Computed values

- TiVMo4 [P4/mmm, no. 123]: r²SCAN energy above hull 11 meV/atom, cohesive energy 5.44 eV/atom, states at Fermi level 0.63 per eV per atom, unenhanced Sommerfeld coefficient 8.88 mJ/(mol K²), density 8.79 g/cm³
- PdO2F5 [P1]: PBEsol+DMFT electronic heat capacity coefficient γ 37.128 mJ/(mol K²)
- Nb3Mn5Co3Zn [P3m1]: PBEsol+DMFT electronic heat capacity coefficient γ 44.05 mJ/(mol K²)
- Sr2MgSbAs [Cmc2_1, no. 36]: r2SCAN+rVV10 isochoric heat capacity (50 K) 49.5 J/(mol K), isochoric heat capacity (100 K) 91.0 J/(mol K), isochoric heat capacity (200 K) 114.0 J/(mol K), isochoric heat capacity (298 K) 119.5 J/(mol K), isochoric heat capacity (600 K) 123.5 J/(mol K), isochoric heat capacity (1000 K) 124.0 J/(mol K)
- Pd2Au3Ga2 [C2/m, no. 12]: r²SCAN energy above hull 90 meV/atom, cohesive energy 3.74 eV/atom, states at Fermi level 0.29 per eV per atom, unenhanced Sommerfeld coefficient 4.76 mJ/(mol K²), density 13.93 g/cm³, formation energy with spin-orbit coupling -0.292 eV/atom
- glassy B36N27H21Si16 (density 2.786 g/cm³): r2SCAN+rVV10 (remark: a learned potential made the glass; the glass is under strong stress) vibrational entropy at 300 K 0.843 k_B per atom, zero-point energy 157 meV/atom
- MnNi2Ge3 [Cmmm, no. 65]: r²SCAN energy above hull 121 meV/atom, cohesive energy 4.16 eV/atom, states at Fermi level 0.53 per eV per atom, unenhanced Sommerfeld coefficient 7.50 mJ/(mol K²), density 7.38 g/cm³
- NaLiBeF4 [Pnma, no. 62]: r²SCAN vibrational entropy (50 K) 7.7 J/(mol K), vibrational entropy (100 K) 33.6 J/(mol K), vibrational entropy (200 K) 92.4 J/(mol K), vibrational entropy (298 K) 141.4 J/(mol K), vibrational entropy (600 K) 246.4 J/(mol K), vibrational entropy (1000 K) 331.1 J/(mol K)
- YbHgO2 [R-3m, no. 166]: r²SCAN energy above hull 193 meV/atom, cohesive energy 4.12 eV/atom, states at Fermi level 0.39 per eV per atom, unenhanced Sommerfeld coefficient 3.64 mJ/(mol K²), density 9.98 g/cm³, formation energy with spin-orbit coupling -2.099 eV/atom
- Si3As4 [C2/m, no. 12]: r2SCAN, harmonic, at constant volume harmonic heat capacity at 298 K by r2SCAN 151.9 J/(mol K)
- ZrTiGe2Te2 [P4mm]: PBEsol+DMFT electronic heat capacity coefficient γ 3.036 mJ/(mol K²)
- ScZr3Sn2C2 [P3m1, no. 156]: r²SCAN energy above hull 24 meV/atom, cohesive energy 6.22 eV/atom, states at Fermi level 0.36 per eV per atom, unenhanced Sommerfeld coefficient 6.72 mJ/(mol K²), density 6.65 g/cm³, formation energy with spin-orbit coupling -0.864 eV/atom